crystal  space group  functional  position of the ³T_2(³F) band of Ni²⁺ [eV]  ³T1(F) crystal-field transition energy of divalent nickel [eV]  Ni²⁺ ³A_2 → ³T_1(P) transition energy [eV]
Mg$_{2}$Sn$_{3}$O$_{8}$  R-3m  NEVPT2  1.25  2.09  3.64